crystal, space group, system, theory, remark, result
NaLaW2O8, I-4, -, r²SCAN, -, hole effective mass in the ab plane 2.8 m_e; mh* along c 20 m_e
Co1 Ga5 Ho1, P4/mmm, -, r²SCAN, -, plasma energy 4.80 eV; root-mean-square Fermi velocity 7.59 ×10⁵ m/s; electrical resistivity times electron MFP 16.7 ×10⁻¹⁶ Ω m²; lowest plasma frequency ωp 3.62 eV; maximum plasma energy ħω_p 5.30 eV; resistivity–mean free path product along the best axis 13.8 ×10⁻¹⁶ Ω m²
CaPd4Si2, P42/mnm, (211) surface, r²SCAN, -, work function φ 4.15 eV
Cd2 Hg2 S1 Te3, P3m1, +1% biaxial strain in the (0001) plane, SevenNet-0 (machine-learned potential), -, mean atomic volume 34.6 Å³/atom
Ga1 Pt2 Sn1, P2₁/m, -, r²SCAN, "metallic, and in good metals electrons carry most of the heat", "bulk-to-shear modulus ratio 2.60; longitudinal wave velocity 4.04 km/s; shear wave velocity 2.04 km/s; mean sound velocity vm 2.28 km/s; TD 259 K; κL,min 0.65 W/mK"
C₄H₁₀INO, P2₁/c, -, HSE06, -, calculated lowest direct bandgap 5.61 eV; calculated Eg^SOC 5.38 eV; calculated smallest same-k valence-to-conduction gap with SOC 5.38 eV
La2 O5 Si1, C2/c, -, r²SCAN, -, elastic tensor component C11 119 GPa; elastic tensor component C12 34.0 GPa; elastic tensor component C13 62.7 GPa; elastic tensor component C22 123 GPa; elastic tensor component C23 28.6 GPa; elastic tensor component C33 185 GPa
Al2 Co1 Ru1, P4/mmm, -, r²SCAN, -, imaginary part of the interband dielectric function at 0.5 eV 57; imaginary part of the interband dielectric function at 0.75 eV 39; imaginary part of the interband dielectric function at 1 eV 26; imaginary part of the interband dielectric function at 1.25 eV 17; imaginary part of the interband dielectric function at 1.5 eV 12; imaginary part of the interband dielectric function at 2 eV 16